## Tl₂Ga₂STe₃ [Cmcm, #63]
MACE-MPA-0 (machine-learned potential) results
unit cell volume: 1002 Å³
number of formula units Z: 4

## intermetallic Ti₄HfRu [P4/mmm, #123]
TM results
unit-cell volume (6 atoms): 101.6 Å³

## cesium potassium beryllium antimonide Cs₂K₂BeSb₂ [R3̄m, #166]
PBEsol results
volume of the unit cell (hexagonal axes, Z = 3): 931.6 Å³

## 1T-TiTe₂
r2SCAN+rVV10 results
unit cell volume: 81.96 Å³
number of atoms in the cell: 3
volume per atom: 27.32 Å³

## In₃AlAs₃Sb [Amm2, #38]
PBE results
cell volume (16 atoms): 471.5 Å³
volume per atom: 29.47 Å³

## Ni₆OF₁₀ [P1̄, #2]
r2SCAN+U results
unit cell volume: 376.7 Å³
number of atoms in the cell: 34

## MoSSe [P6̄m2, #187]
LDA results
volume of the unit cell: 109.1 Å³
number of atoms in the cell: 6

## niobium tin arsenide NbSnAs [P4/nmm, #129]
r2SCAN results
cell volume: 119.7 Å³
number of formula units Z: 2

## Sn₂S₃Se [P2₁/m, #11]
PBE+D3(BJ) results
conventional cell volume: 281.1 Å³
number of atoms in the cell: 12

## Dy₂GeBr₂ [P3̄m1, #164]
r2SCAN+rVV10 results
unit cell volume (5 atoms): 142.8 Å³

## Li₄Hf₂SiGeO₁₀ [P4̄m2, #115]
MACE-MPA-0 (machine-learned potential) results
unit-cell volume (18 atoms): 204.5 Å³

## thallium copper cadmium sulfide TlCuCdS₂ [P2/c, #13]
PBEsol results
conventional cell volume (10 atoms): 238.1 Å³